When InCl (indium monochloride) (space group R3) is calculated with r2SCAN+rVV10, the magnetic moment is 0.00 μB/atom.
We ran r2SCAN meta-GGA on WOBr$_{3}$ (tungsten(V) oxytribromide) (space group P4$_{2}$nm) and found that its magnetic moment is 0.00 μB/atom.
When CaTaN$_{2}$ (space group R-3m) is calculated with DFT (PBE), the mean atomic volume is 12.2 Å³/atom.
We ran r2SCAN meta-GGA on Ca5Ru9Si4 (space group R-3m) (no spin) and found that its crystallographic density D$_{x}$ is 6.69 g/cm3, its atomisation energy per atom is 5.04 eV per atom and its DOS at the Fermi level is 1.137 per eV per atom.
When B2 cobalt monoaluminide is calculated with CHGNet 0.3.0 (machine-learned potential), the VRH shear modulus G is 55.68 GPa, the Young's modulus (Voigt–Reuss–Hill average) is 150.6 GPa, the elastic constant C$_{11}$ is 225.5 GPa, the elastic constant C$_{12}$ is 142.6 GPa, the elastic constant C$_{44}$ is 67.83 GPa and the Poisson's ratio (Voigt–Reuss–Hill average) is 0.352. In the lab, CoAl (Pm-3m) shows a Young's modulus of 294 GPa (B2).
We ran HSE06 hybrid DFT on NaZnP (space group P4/nmm) and found that its theoretical smallest direct band-gap energy E$_{g}$,dir is 1.77 eV.
When Sc4AsP3 (space group R-3m) is calculated with r2SCAN meta-GGA, the mean atomic volume is 19.2 Å³/atom.
When LiZn$_{3}$ (space group Cmcm) is calculated with r2SCAN meta-GGA, the crystallographic density D$_{x}$ is 6.04 g/cm3 and the DOS at the Fermi level is 0.223 per eV per atom.